[DFT-r2SCAN] Mn3Co2RuAs3 (Amm2): (ρλ)_max (worst transport axis) = 27.5 ×10⁻¹⁶ Ω m², degree of transport spin polarisation = 10 %